Simulation summary

According to r2SCAN meta-GGA, RhAsS (space group Pca2_1) (remark: signs depend on the cell's orientation) has a d15 coefficient of -1.9 pC/N, a d24 coefficient of -0.4 pC/N, a d31 coefficient of -0.7 pC/N, a d32 coefficient of 0.3 pC/N and a d33 coefficient of 0.5 pC/N.

According to r2SCAN meta-GGA, BaMgTe2O7 (space group Ama2) (remark: signs depend on the cell's orientation) has a d15 coefficient of 3.3 pC/N, a d24 coefficient of -4.3 pC/N, a d31 coefficient of -1.9 pC/N, a d32 coefficient of -0.8 pC/N and a d33 coefficient of 4.1 pC/N.

According to r²SCAN+rVV10 and r²SCAN, MgGa2TeSe3 (space group P1) (remark: signs depend on the cell's orientation) has a d31 coefficient of -0.5 pC/N, a d32 coefficient of 1.5 pC/N, a d33 coefficient of -1.1 pC/N, a d34 coefficient of 0.6 pC/N, a d35 coefficient of -1.9 pC/N and a d36 coefficient of 6.6 pC/N.

At the r²SCAN+rVV10 and r²SCAN level, dirubidium trisulfide (space group Cmc2_1) (remark: signs depend on the cell's orientation) shows a d15 coefficient of -0.7 pC/N, a d24 coefficient of -4.4 pC/N, a d31 coefficient of 8.9 pC/N, a d32 coefficient of -4.7 pC/N and a d33 coefficient of -3.4 pC/N.

According to r²SCAN+rVV10 and r²SCAN, MgZnSn2As4 (space group I-4) (remark: signs depend on the cell's orientation) has a d14 coefficient of 0.6 pC/N, a d15 coefficient of 0.4 pC/N, a d31 coefficient of 0.0 pC/N and a d36 coefficient of -0.6 pC/N.

According to r2SCAN meta-GGA, Ga2Se2S (space group Cc) (remark: signs depend on the cell's orientation) has a d11 coefficient of 3.7 pC/N, a d12 coefficient of -0.2 pC/N, a d13 coefficient of -0.9 pC/N, a d15 coefficient of 3.6 pC/N, a d24 coefficient of 4.4 pC/N and a d26 coefficient of 2.6 pC/N.

According to r2SCAN meta-GGA, Ba3SrMg2Si4O14 (space group Cm) (remark: signs depend on the cell's orientation) has a d31 coefficient of 1.5 pC/N, a d32 coefficient of -1.3 pC/N, a d33 coefficient of 0.0 pC/N and a d35 coefficient of 0.8 pC/N.

According to r2SCAN meta-GGA, ZnSe (space group R3m) (remark: signs depend on the cell's orientation) has a d15 coefficient of -1.4 pC/N, a d22 coefficient of 0.0 pC/N, a d31 coefficient of -0.4 pC/N and a d33 coefficient of 0.3 pC/N.